| crystal | space group | functional | result |
|---|---|---|---|
| Ag2Zn5Al | Pbam | DFT (r2SCAN) | interband ε2 (3 eV) 7.7; interband ε2 (5 eV) 2.4 |
| Sc6AgGa5 | Cmmm | DFT (r2SCAN) | interband ε2 (0.5 eV) 20; interband ε2 (0.75 eV) 18; interband ε2 (1 eV) 22; interband ε2 (1.25 eV) 37; interband ε2 (1.5 eV) 32; interband ε2 (2 eV) 24 |
| LaYAuSi3 | Fmmm | DFT (r2SCAN) | interband ε2 (3 eV) 14; interband ε2 (5 eV) 7.6 |
| TaNi4Pt | F-43m | DFT (r2SCAN) | interband ε2 (3 eV) 22; interband ε2 (5 eV) 7.9 |
| Hf2GeSb3 | P-4m2 | DFT (r2SCAN) | interband ε2 (3 eV) 19; interband ε2 (5 eV) 14 |
| Ba2PdNbO6 | Fm-3m | DFT (r2SCAN) | interband ε2 (0.5 eV) 17; interband ε2 (0.75 eV) 9.8; interband ε2 (1 eV) 1.9; interband ε2 (1.25 eV) 0.30; interband ε2 (1.5 eV) 0.32; interband ε2 (2 eV) 0.62 |
| TiWB4 | Immm | DFT (r2SCAN) | interband ε2 (0.5 eV) 66; interband ε2 (0.75 eV) 84; interband ε2 (1 eV) 54; interband ε2 (1.25 eV) 35; interband ε2 (1.5 eV) 26; interband ε2 (2 eV) 20 |
| HfZrPd2 | Amm2 | DFT (r2SCAN) | interband ε2 (0.5 eV) 64; interband ε2 (0.75 eV) 55; interband ε2 (1 eV) 45; interband ε2 (1.25 eV) 35; interband ε2 (1.5 eV) 28; interband ε2 (2 eV) 18 |
| Ni5Zn2Sb | I4/mmm | DFT (r2SCAN) | interband ε2 (0.5 eV) 59; interband ε2 (0.75 eV) 44; interband ε2 (1 eV) 35; interband ε2 (1.25 eV) 37; interband ε2 (1.5 eV) 29; interband ε2 (2 eV) 15 |
| ScCuAl | Imma | DFT (r2SCAN) | interband ε2 (3 eV) 9.2; interband ε2 (5 eV) 11 |
| CdP3 | Pmmn | DFT (r2SCAN) | interband ε2 (3 eV) 6.5; interband ε2 (5 eV) 13 |
| Pt5Zn6 | Immm | DFT (r2SCAN) | interband ε2 (3 eV) 9.9; interband ε2 (5 eV) 6.6 |